NaNi3B2 (P6222)
functional: r²SCAN
magnetic moment: 0.00 μB/formula unit

cubic ZrO2 (Fm-3m)
functional: r²SCAN
magnetic moment: 0.00 μB/formula unit